[HSE06+D3] TiP2O6F2 (P-3m1, no. 164): unit cell volume = 142.0 Å³, number of atoms in the cell = 11
[PET-OMat-S (machine-learned potential)] lutetium nickel borocarbide (I4/mmm, no. 139): unit cell volume (12 atoms) = 126.3 Å³, volume per atom = 10.53 Å³
[HSE06] Co2Pd2GeSi (P4mm, no. 99) (remark: doubtful): unit cell volume (6 atoms) = 87.83 Å³
[r²SCAN+rVV10] C22H24N2O8 (P-1): unit cell volume (56 atoms) = 499.5 Å³, volume per atom = 8.920 Å³
[r²SCAN-L] HfPb2GeO8 (Pmmm): unit cell volume (12 atoms) = 151.9 Å³
[PBEsol] CaCu2Ga3 (P6/mmm): unit cell volume (6 atoms) = 97.90 Å³
[MACE-MPA-0 (machine-learned potential)] La2NiScO6 (P4/mmm): unit cell volume (10 atoms) = 125.2 Å³
[HSE06] MgZrN2 (I41/amd, no. 141): unit cell volume = 181.4 Å³, number of formula units Z = 4, volume per atom = 11.34 Å³
[r²SCAN+rVV10] IrCuAl2 (Fm-3m, no. 225): unit cell volume = 211.5 Å³, number of atoms in the cell = 16
[PBEsol] Al2Te3 (Imm2): unit cell volume (10 atoms) = 313.0 Å³
[SCAN] NaPS (P21/m, no. 11): unit cell volume (6 atoms) = 132.6 Å³
[PBE] Rb2SrPbBr6 (P21/c, no. 14): unit cell volume = 799.3 Å³, number of formula units Z = 2
[r2SCAN] MnS (P3m1): unit cell volume (Z = 5) = 213.4 Å³
[r2SCAN] K2PtO4 (I4/mmm, no. 139): unit cell volume (Z = 2) = 269.1 Å³
[PBEsol] copper(I) hexafluoroantimonate (P-3m1, no. 164): unit cell volume (24 atoms) = 418.3 Å³
[SOGGA] Ti3ZrC3 (Cmcm, no. 63): unit cell volume (Z = 4) = 333.0 Å³, volume per atom = 11.89 Å³
[r²SCAN+rVV10] Hg2Be3Se3 (Pmm2, no. 25): unit cell volume (24 atoms) = 490.1 Å³, volume per atom = 20.42 Å³
[r²SCAN+U] Ba2NiUO6 (Fm-3m): unit cell volume = 582.4 Å³, number of formula units Z = 4
[LDA] InAlO3 (P63/mmc): unit cell volume (10 atoms) = 107.0 Å³
[RPBE] cerussite (PbCO3) (Pnma): unit cell volume (20 atoms) = 306.0 Å³
[r2SCAN] LuMoC2 (Pnma, no. 62): unit cell volume = 197.6 Å³, number of atoms in the cell = 16
[WC] Ba4Cu (Pm-3m): unit cell volume (Z = 1) = 252.3 Å³
[r2SCAN] Sc4Pt7Si2 (Pbam): unit cell volume = 422.0 Å³, number of formula units Z = 2
[r2SCAN] WMo2N (R-3m, no. 166): unit cell volume (hexagonal axes, 12 atoms) = 157.9 Å³
[r2SCAN] InTiWN2 (Amm2, no. 38): unit cell volume = 2211 Å³, number of atoms in the cell = 160
[r²SCAN+U] RbNiSbF6 (P3, no. 143): unit cell volume (Z = 1) = 153.7 Å³
[r²SCAN+rVV10] BiScSe3 (Pnma): unit cell volume (Z = 4) = 530.0 Å³, volume per atom = 26.50 Å³
[r2SCAN] Mn2Rh3Ge (P63/mmc, no. 194) (remark: not the ground state): unit cell volume = 181.4 Å³, number of atoms in the cell = 12
[vdW-DF3-opt2] Li4Bi3 (Pmmm, no. 47): unit cell volume (Z = 2) = 314.7 Å³
[PW91] Cs2SnPbCl3Br3 (Pm, no. 6): unit cell volume = 369.2 Å³, number of formula units Z = 1
[PBEsol] LiCuIn2Se4 (I-42m): unit cell volume = 397.6 Å³, number of formula units Z = 2, volume per atom = 24.85 Å³
[r2SCAN] SmPd2Ga (Pnma): unit cell volume (16 atoms) = 299.4 Å³, volume per atom = 18.71 Å³